Bi8S3 in R-3m | HSE06 with spin-orbit coupling | calculated band-gap energy 0.0 eV